BaSe (space group No. 221)
functional: r2SCAN+rVV10
formation energy from the elements: -2.24 eV atom⁻¹
experimental value: BaSe (Fm-3m): formation enthalpy = -89 kcal/mol, or -1.93 eV/atom (298.15 K)

CaGaSi (space group No. 194)
functional: r²SCAN
Ca 3d partial density of states at the Fermi level per eV per Ca atom: 0.43
Ga 4s partial density of states at the Fermi level per eV per Ga atom: 0.031
Ga 4p partial density of states at the Fermi level per eV per Ga atom: 0.24
Si 3p partial density of states at the Fermi level per eV per Si atom: 0.16

ScTl (space group No. 123)
functional: r²SCAN
nearest-neighbour bond length d(Sc–Tl): 3.15 Å

In₅P₃Te₃ (space group No. 25)
functional: HSE
theoretical energy gap: 0.31 eV

cubic SiC₂N₄(100) on top of tetragonal CuGaSe₂(110), coincidence cell 2
functional: r2SCAN+rVV10 with HSE06 band edges
valence band offset of SiC₂N₄ with respect to CuGaSe₂: -2.50 eV
conduction band offset of SiC₂N₄ with respect to CuGaSe₂: 1.70 eV

RbSrInBr₆ (space group No. 163)
functional: r2SCAN+rVV10
mean Rb Bader volume: 29.5 Å^3
mean Sr Bader volume: 19.8 Å^3
mean In Bader volume: 15.2 Å^3
mean Br Bader volume: 43.6 Å^3

Ti₃Cr₂ (space group No. 166)
functional: GGA-PBEsol
near-Fermi-level density of states (DOS, window half-width ≈ 0.2 eV): 1.025 states/eV per atom
Voigt–Reuss–Hill shear modulus: 64.86 GPa
Young's modulus (Voigt–Reuss–Hill average): 171.4 GPa
elastic constant C11: 248.9 GPa
elastic constant C12: 129.6 GPa
elastic constant C13: 105.2 GPa

KPdPS4 (space group P42/mnm), (112) surface, ending in half a plane of P over S
functional: r2SCAN+rVV10
outward shift δz of outer P atoms with respect to mid-slab: -0.59 Å

Ti₄AuSi₄ (space group No. 12)
functional: r²SCAN
ratio of absorption cross-section to particle volume for a small sphere suspended in water at wavelengths of 400 to 700 nm: 15 μm²/μm³
ratio of absorption cross-section to particle volume for a small sphere suspended in water at wavelengths of 700 to 1350 nm: 5.2 μm²/μm³

NbC(100)/ML ZrSe₂ contact
functional: r2SCAN+rVV10
unrelaxed W_sep: 0.915 J/m2
interlayer distance: 2.849 Å
WF of the contact: 3.764 eV
vacuum level with the sheet relative to that without it: 1.258 eV

GaVSe₄ (space group No. 1)
functional: PET-OMat-S (machine-learned potential)
formation energy from the elements: -0.40 eV atom⁻¹

Pd₅Bi₂ (space group No. 66)
functional: r²SCAN
main component V_zz of the EFG tensor at Bi: -15.2 ×10²¹ V/m²
EFG asymmetry parameter η at the Bi site: 0.02
Bi quadrupolar coupling constant C_Q (absolute value): 155 MHz
highest-frequency Bi NQR line: 25.9 MHz

K₂AlF₅ (space group No. 123), electron carriers
functional: r2SCAN+SOC
largest ratio of power factor to scattering time at 300 K: 3.4 ×10¹⁰ W/(m K² s)
largest ratio of power factor to scattering time at 600 K: 9.3 ×10¹⁰ W/(m K² s)
largest ratio of power factor to scattering time at 900 K: 17 ×10¹⁰ W/(m K² s)

Ca₂IrPtN₂ (space group No. 47)
functional: SevenNet-l3i5 (machine-learned potential)
bulk modulus B: 90 GPa

interface between a-Sc₀.₈Y₀.₂O₁.₅ and InGaAs₂
functional: r2SCAN with hybrid band edges
remark: a learned potential made the glass; this method failed its lab check
electron injection barrier: 2.884 eV
hole injection barrier: 2.551 eV

BaFe4O7 (space group P63/m), (10-10) surface, ending in BaFe2O4 over Fe4O6
functional: r2SCAN+U
outward shift δz of outer Ba atoms with respect to mid-slab: -0.16 Å
outward shift δz of outer Fe atoms with respect to mid-slab: -0.26 Å
outward shift δz of outer O atoms with respect to mid-slab: 0.00 Å

NaCu₃Ge₂O₆ (space group No. 193), temperature: 300
functional: Boltzmann equation in PET-MAD, on a structure that the potential relaxed and DFT didn't
coherence fraction κ_C/κ_L at 300 K (MLIP, BTE): 4.00 %
4-phonon scattering normalised by total scattering for heat-transporting modes at 300 K (phonon Boltzmann equation, MLFF): 12.0 %
MLIP-BTE mean free path Λ_50 at 50% thermal conductivity accumulation at 300 K: 44.4 nm
κ_ph(300 K) along a from Boltzmann transport with a machine-learned force field: 9.93 W/mK
b-axis lattice thermal conductivity at 300 K (machine-learned interatomic potential, phonon BTE): 9.93 W/mK
c-axis phonon thermal conductivity κ_ph at T = 300 K (Boltzmann transport equation, MLFF): 18.71 W/mK

Ni₂InSn (space group No. 59)
functional: r²SCAN
shortest Ni–Ni distance: 2.51 Å
nearest-neighbour bond length d(Ni–Sn): 2.58 Å
nearest-neighbour bond length d(Ni–In): 2.65 Å

YRh₃Ge₂ (space group No. 74)
functional: r²SCAN
mean net atomic charge of Y from Bader analysis: 1.82 e
mean net atomic charge of Rh from Bader analysis: -0.71 e
mean net atomic charge of Ge from Bader analysis: 0.15 e

NbCrGe (space group No. 189)
functional: r²SCAN
mean net atomic charge of Nb from Bader analysis: 0.89 e
mean net atomic charge of Cr from Bader analysis: 0.45 e
mean net atomic charge of Ge from Bader analysis: -1.34 e

Sc5Ru4Ge (space group P4/mmm)
functional: r²SCAN
plasma energy: 5.54 eV
Fermi-surface rms average of v_F: 6.29 ×10⁵ m/s
figure of merit ρ_0λ: 10.7 ×10⁻¹⁶ Ω m²
minimum plasma energy ħω_p: 3.42 eV
ħω_p (max): 6.34 eV
ρλ product along the best axis: 8.21 ×10⁻¹⁶ Ω m²

Ba₂La₃Te₆ (space group No. 12)
functional: r2SCAN+rVV10
density of states at the Fermi level: 0.34 per eV per atom

BaPdCuSn₂ (space group No. 129)
functional: r²SCAN
plasma energy: 4.54 eV
Fermi-surface rms average of v_F: 6.33 ×10⁵ m/s
figure of merit ρ_0λ: 15.7 ×10⁻¹⁶ Ω m²
minimum plasma energy ħω_p: 3.05 eV
ħω_p (max): 5.13 eV
ρλ product along the best axis: 12.5 ×10⁻¹⁶ Ω m²

CsSrInS3 (space group Cmcm)
functional: vdW-DF3-opt2
density: 3.80 g/cm^3
formation energy ΔE_cp relative to the most competing phases: 65 meV atom⁻¹